Computed values

- Cd2SiGeO6 (R3): PET-MAD-S 1.6 (machine-learned potential) unit cell volume (hexagonal axes) 324.6 Å³, number of formula units Z 3, volume per atom 10.82 Å³
- SnSSe (No. 164): r2SCAN+rVV10 unit-cell volume (Z = 2) 147.8 Å³
- alpha-Co (No. 194): vdW-DF3-opt2 volume of the conventional unit cell 21.16 Å³, number of atoms in the cell 2, volume per atom 10.58 Å³
- Hf2ZrTaO8 (No. 38): PET-OMat-S (machine-learned potential) conventional cell volume 266.6 Å³, number of atoms in the cell 24
- RbPuO3 (No. 221): r2SCAN+U cell volume 79.30 Å³, number of atoms in the cell 5
- In5ScN6 (P31m): GFN1-xTB (tight binding) unit cell volume (12 atoms) 175.2 Å³, volume per atom 14.60 Å³
- PtAs2 (Pa-3): LDA unit cell volume (Z = 4) 210.0 Å³
- TiFe2Ni8Ga4Ge (No. 123): r²SCAN unit-cell volume 190.9 Å³, number of formula units Z 1